## WMo₂Ni [P4/mmm, #123]
PBEsol results
crystal density: 12.75 g cm⁻³
mean distance to the closest neighbouring atom: 2.688 angstrom
lattice constant a: 3.802 angstrom
unit-cell parameter c: 3.914 angstrom
mean distance between the molybdenum site and the 12 closest atoms: 2.715 angstrom

## melt-quenched amorphous Sb₂₄Se₇₆
a learned potential results
remark: the network and its density may be an artifact of the potential
density (d): 4.930 g cm⁻³
atomic number density: 33.269 atoms/nm³